DFT results

Sr$_{2}$SnGeN (space group No. 11), 119Sn Mössbauer spectrum
functional: r²SCAN+rVV10
isomer shift against CaSnO3 or SnO2 (Sn): 2.08 mm/s
quadrupole splitting (Sn): 1.48 mm/s
field gradient Vzz (Sn): -17.6 ×10²¹ V/m²
field gradient's asymmetry (Sn): 0.34